* orthorhombic TiTaW2 (Pmmm, #47): PBEsol+DMFT electronic heat capacity coefficient γ 13.728 mJ/(mol K²)